{"formula": "Li4SrSb2", "sg": "R-3m", "xc": "r2SCAN meta-GGA", "electron band mass [m0]": 0.40}
{"formula": "cubic rubidium cadmium fluoride", "xc": "HSE06 hybrid DFT", "electron band mass [m0]": 0.44}
{"formula": "monoclinic K3ErBi2S6", "sg": "C2/m", "xc": "r2SCAN+rVV10", "electron band mass [m0]": 0.61}
{"formula": "tetragonal MgLi2PbS4", "sg": "I-42m", "xc": "HSE06 hybrid DFT", "electron band mass [m0]": 0.37}
{"formula": "monoclinic Sr2YTaO6 (strontium yttrium tantalate)", "sg": "C2/m", "xc": "r2SCAN meta-GGA", "electron band mass [m0]": 0.78}
{"formula": "trigonal TiAt2", "sg": "P-3m1", "xc": "r2SCAN+rVV10", "electron band mass [m0]": 2.80}
{"formula": "triclinic MgNiW2O8", "sg": "P1", "xc": "r2SCAN+U", "electron band mass [m0]": 7.20}
{"formula": "ZnV3O8", "sg": "Cm", "xc": "r2SCAN+U", "electron band mass [m0]": 4.60}
{"formula": "aluminogermanate sodalite Na4Al3Ge3O12Cl", "xc": "r2SCAN meta-GGA", "electron band mass [m0]": 0.49}
{"formula": "trigonal Rb3Sm(BO3)2", "sg": "P-3m1", "xc": "r2SCAN meta-GGA", "electron band mass [m0]": 0.55}
{"formula": "CaAlPaO5", "sg": "C2/c", "xc": "r2SCAN meta-GGA", "electron band mass [m0]": 36.00}
{"formula": "orthorhombic BaGe2O5 (barium digermanate)", "sg": "Cmce", "xc": "HSE06 with spin-orbit coupling where it matters, over all directions", "electron band mass [m0]": 0.33}
{"formula": "monoclinic ScInY2N4", "sg": "C2/m", "xc": "DFT (PBEsol)", "electron band mass [m0]": 0.37}
{"formula": "orthorhombic Mg3MoP4", "sg": "Pmn2_1", "xc": "r2SCAN meta-GGA", "electron band mass [m0]": 1.02}
{"formula": "Ta2W2O11", "sg": "R-3m", "xc": "r2SCAN+rVV10", "electron band mass [m0]": 0.86}
{"formula": "triclinic MnNbF6", "sg": "P-1", "xc": "r2SCAN+U", "electron band mass [m0]": 44.00}
{"formula": "tetragonal CaIn2Te4", "sg": "I422", "case": "-1.5% biaxial strain in the (001) plane", "xc": "revTPSS", "electron band mass [m0]": 0.23}
{"formula": "GdI4", "sg": "C2/m", "xc": "r2SCAN+rVV10", "electron band mass [m0]": 1.40}
{"formula": "monoclinic NaLi5Br6", "sg": "C2/m", "xc": "r2SCAN meta-GGA", "electron band mass [m0]": 0.37}
{"formula": "trigonal W3MoSe2S6", "sg": "P3m1", "xc": "r2SCAN+rVV10", "electron band mass [m0]": 0.67}
{"formula": "monoclinic C16H16FNO3", "sg": "P2_1", "xc": "r2SCAN+rVV10", "electron band mass [m0]": 14.00}
{"formula": "monoclinic La6BiSbO6", "sg": "Cm", "xc": "DFT (PBEsol)", "electron band mass [m0]": 0.83}
{"formula": "cubic Cs2TlAlCl6", "sg": "Fm-3m", "case": "+1.5% biaxial strain in the (111) plane", "xc": "HSE06 hybrid DFT", "remark": "doubtful", "electron band mass [m0]": 0.45}
{"formula": "triclinic C30H36Br2N2S4", "sg": "P-1", "xc": "DFT-LDA", "electron band mass [m0]": 1.89}
{"formula": "monoclinic C4H14Cl4N2Sn", "sg": "P2_1/c", "xc": "r2SCAN+rVV10", "electron band mass [m0]": 4.10}
{"formula": "rhombohedral ScInN2", "sg": "R-3m", "xc": "optB88-vdW", "electron band mass [m0]": 0.40}
{"formula": "orthorhombic BaMgSnAs2", "sg": "Cmc2_1", "xc": "r2SCAN+rVV10", "electron band mass [m0]": 0.40}
{"formula": "Tl2Co(SeO4)2·6H2O", "sg": "P21/c", "xc": "r2SCAN+U", "electron band mass [m0]": 2.70}
{"formula": "monoclinic Cs4TeSeS4", "sg": "Cm", "xc": "r2SCAN meta-GGA", "electron band mass [m0]": 0.63}
{"formula": "monoclinic MgS (magnesium sulfide)", "sg": "Cm", "xc": "r2SCAN meta-GGA", "electron band mass [m0]": 0.28}
{"formula": "monoclinic Cs2Cu2PdBr6", "sg": "C2/m", "xc": "r2SCAN+rVV10", "electron band mass [m0]": 2.40}
{"formula": "monoclinic K3PdSc2O6", "sg": "C2/m", "xc": "r2SCAN meta-GGA", "electron band mass [m0]": 22.00}